Calculated properties

We ran HSE06 + spin-orbit coupling on the MgZnO (25% Mg)/ZnO interface, strained to ZnO (0001) (remark: this method failed a lab check: barrier for holes) and found that its VBO (Mg0.25Zn0.75O relative to ZnO) is -0.203 eV.

When the Y-Sc-Pt-In compound Y2ScPt2In3 [Amm2, No. 38] is calculated with r2SCAN, the hyperbolic bandwidth is 0.00 eV and the average interband ε₂ between 800 and 2500 nm is 38.

We ran r2SCAN with HSE06 band edges on a missing indium atom in indium aluminum nitride (InAl3N4) [Cm, No. 8] (in equilibrium with the phases into which the crystal would decompose) and found that its E_f(q = +3, EF = E_VBM) is 3.62 eV, its E_f(q = +2, EF = E_VBM) is 4.20 eV, its E_f(q = 0, EF = E_VBM) is 5.63 eV, its E_f(q = -1, EF = E_VBM) is 7.35 eV, its E_f(q = -2, EF = E_VBM) is 9.57 eV and its E_f(q = -3, EF = E_VBM) is 12.56 eV.

We ran r2SCAN+U+rVV10 on Cr3SBr7 [P3m1] and found that its valence band effective density of states Nv at 300 K is 2.6e+20 cm⁻³, its separation of the two highest valence bands in the VBM spin channel is 0.00 eV and its splitting between the highest spin-up and highest spin-down valence states is 0.20 eV.

We ran OFR2 on Hf2CoNi [Amm2] and found that its density of states within about 0.4 eV of the Fermi energy is 0.754 states/eV per atom.

In the lab, CrF2 (P21/c) shows an ordered moment of 3.96 μB (distorted rutile, for Cr). When chromium fluoride (CrF2) [P21/c, No. 14] is calculated with PBE, the m_spin(Cr) is 3.00 Bohr magnetons.

When Tl3TbBi2Te6 [C2/m] is calculated with r2SCAN+rVV10 shifted to the HSE06 gap, the index of refraction at 589 nm for light polarized 42° from the c-axis is 6.11, the refractive index along the b axis at 589 nm is 6.40 and the index of refraction at 24° to the a-axis for a wavelength of 589 nm is 6.74.

When tungsten cobalt boride (WCoB) [P21/m, No. 11] is calculated with r2SCAN, the DOS at EF is 0.46 per eV per atom.